First-principles data

NbRh6Ir2 (C2/m) | r2SCAN | volume of the unit cell: 255.8 Å³ | number of formula units Z: 2